Simulation summary

Crystal	Symmetry	System	Theory	Electronic heat capacity coefficient γ [mJ/(mol K²)]
Ir2Co	C2/m	-	PBEsol+DMFT	18.690
tetragonal Mo2Ta5	I4/mmm	-	PBEsol+DMFT	16.842
ScHfIrRh	F-43m	-	PBEsol+DMFT	5.968
PbRhO3	P63/mmc	on the lattice of BaRhO3	PBEsol+DMFT	11.435
cubic RuSrBa2O6	Fm-3m	-	PBEsol+DMFT	63.67
tetragonal BiNiNO	P4/nmm	at 6 gigapascals	PBEsol+DMFT	2.160
tetragonal Ti2CuSb3	P-4m2	-	PBEsol+DMFT	15.168
hexagonal CuNi	P63/mmc	-	PBEsol+DMFT	8.326
tetragonal Al4CoGd2Ge2	I4/mmm	-	PBEsol+DMFT	5.130
monoclinic Mo2Ta2C3(001) surface	C2/m	film 5.2 angstroms in thickness	PBEsol+DMFT	10.633
monoclinic Fe2S3N	Pm	-	PBEsol+DMFT	62.34
tetragonal Ni4Pt	I4/m	-	PBEsol+DMFT	72.70
tetragonal Ni2ZrSi5	I4/mmm	-	PBEsol+DMFT	12.384
Hf2Ir2Co2InZn	P-4m2	-	PBEsol+DMFT	30.664
tetragonal RuVNb	I4mm	-	PBEsol+DMFT	6.666
rhombohedral Au2Co3Ta2(0001) surface	R-3m	film 13.3 angstroms in thickness	PBEsol+DMFT	23.590